DFT results

When the random-alloy phase of Ca0.875Y0.125TiO3 (Pnma, no. 62) is calculated with r2SCAN+U, the mean nearest neighbour distances (Y–O) is 2.43 Å and the mean nearest neighbour distances (Ca–O) is 2.50 Å. When Sr2PtRuO6 (C2/m) (at 600 K) is calculated with r²SCAN, the lattice thermal conductivity is 2.8 W/(m K), the isotopically pure lattice thermal conductivity is 2.8 W/(m K), the lattice thermal conductivity in 100 nm grains is 2.2 W/(m K), the lattice thermal diffusivity is 0.98 mm²/s, the isochoric heat capacity is 2.87 MJ/(m³ K) and the heat capacity weighted anharmonic linewidth percent of frequency is 4.9. When the calcium lanthanum cobalt oxide CaLaCoO4 (I4mm, no. 107) is calculated with r2SCAN+U, the distance to the next valence band is 0.00 eV. When the Rh-Ir compound RhIr8 (I4/mmm, no. 139) is calculated with r²SCAN, the magnetic moment is 0.00 μB/atom. We ran HSE on a Mg–vacancy defect pair (Mg_Ga–V_Ga) in α-gallium mononitride (remark: Mg_Ga–v_Ga(+2) can rearrange into a lower defect; the host may rearrange around Mg_Ga–v_Ga(+2); Mg_Ga–v_Ga can rearrange into a lower defect) and found that its net spin moment (charge +2) is 2 μB. We ran r2SCAN+rVV10 on the cesium silver copper chloride Cs2AgCuCl4 (Fddd, no. 70) and found that its mean Bader basin volume (Cs) is 38.4 Å³, its mean Bader basin volume (Ag) is 21.4 Å³, its mean Bader basin volume (Cu) is 14.2 Å³ and its mean Bader basin volume (Cl) is 31.3 Å³. We ran r2SCAN+rVV10 on amorphous zinc tin germanium oxide (Sn/(Zn+Sn+Ge) = 0.16, Ge/(Zn+Sn+Ge) = 0.09) (remark: a learned potential made the glass) and found that its harmonic heat capacity (100 K) is 0.217 J/(g K), its harmonic heat capacity (150 K) is 0.308 J/(g K), its harmonic heat capacity (200 K) is 0.378 J/(g K), its harmonic heat capacity (250 K) is 0.429 J/(g K), its harmonic heat capacity (300 K) is 0.465 J/(g K) and its harmonic heat capacity (400 K) is 0.512 J/(g K). We ran r²SCAN on the random-alloy phase of Mn0.5Ti0.5B2 (P6/mmm, no. 191) and found that its volume is 8.3 Å³/atom.